With DFT-HSE06, we obtain for Ti$_2$Ni$_4$SnGa (space group #123) a theoretical band gap of 0.0 eV.